First-principles data

r2SCAN run on BeCo3W2 (Cmcm) finished: unit cell volume (24 atoms) = 282.5 Å³
SevenNet-0 (machine-learned potential) run on SiGe3N4O2 (P1) finished: conventional cell volume = 137.2 Å³, number of formula units Z = 1
PET-OMat-S (machine-learned potential) run on CaCoRh4P2 (Immm) finished: conventional cell volume = 238.5 Å³, number of formula units Z = 2
r2SCAN run on In2SiO3 (P-1) finished: volume of the conventional unit cell = 983.4 Å³, number of atoms in the cell = 60, volume per atom = 16.39 Å³
PBEsol run on β-PtO2 finished: unit-cell volume = 63.73 Å³, number of formula units Z = 2
PBE run on SnHgLu (F-43m) finished: unit-cell volume = 330.1 Å³, number of atoms in the cell = 12
HSEsol run on LaN2 (Fm-3m) finished: cell volume V (12 atoms) = 190.1 Å³, volume per atom = 15.84 Å³
LDA run on RhRuHf2 (P4/mmm) finished: unit cell volume = 64.94 Å³, number of formula units Z = 1
r2SCAN+rVV10 run on VO(OH) (P213) finished: unit-cell volume (16 atoms) = 123.2 Å³
r2SCAN+U+rVV10 run on VMnO4 (Imma) finished: cell volume V = 249.4 Å³, number of atoms in the cell = 24, volume per atom = 10.39 Å³
r2SCAN+rVV10 run on CoLa5Sb2 (Pbam) finished: conventional cell volume (16 atoms) = 488.0 Å³
SCAN run on HfMg2O4 (C2/m) finished: unit cell volume (14 atoms) = 175.3 Å³